monoclinic LaCoAg (space group No. 12); DFT-r2SCAN; N(E_F) 0.55 per eV per atom
Cu2GeTe2Se (space group Imm2); r2SCAN+rVV10; N(E_F) 0.20 per eV per atom
tetragonal Nb5W4Rh (space group No. 123); DFT-r2SCAN; N(E_F) 0.57 per eV per atom
tetragonal Fe2NiPt9 (space group No. 123); DFT-r2SCAN; N(E_F) 0.75 per eV per atom
tetragonal MnNi2Ir (space group No. 123); DFT-r2SCAN; N(E_F) 0.92 per eV per atom
orthorhombic WMo2 (space group No. 69); DFT-r2SCAN; N(E_F) 0.48 per eV per atom
monoclinic Ce8MnS17 (space group No. 12); DFT-r2SCAN; N(E_F) 0.48 per eV per atom
YCo2RuC (space group P4/mmm); DFT-r2SCAN; N(E_F) 0.44 per eV per atom
BaCuS3 (space group P21); r2SCAN+rVV10; N(E_F) 0.52 per eV per atom
CuNiMn4Se8 (space group F-43m); DFT-r2SCAN; N(E_F) 0.48 per eV per atom
tetragonal Ba2Zn5Ga3 (space group No. 115); DFT-r2SCAN; N(E_F) 0.54 per eV per atom
tetragonal Sr2RhSn8 (space group No. 123); DFT-r2SCAN; N(E_F) 0.24 per eV per atom
tetragonal TiRh4Zn2In (space group No. 123); DFT-r2SCAN; N(E_F) 0.21 per eV per atom
cubic Co4PdSe8 (space group No. 216); DFT-r2SCAN; N(E_F) 0.39 per eV per atom
tetragonal Sr3ScIn12 (space group No. 123); DFT-r2SCAN; N(E_F) 0.43 per eV per atom
Sc3RuZn8 (space group P3m1); DFT-r2SCAN; N(E_F) 0.55 per eV per atom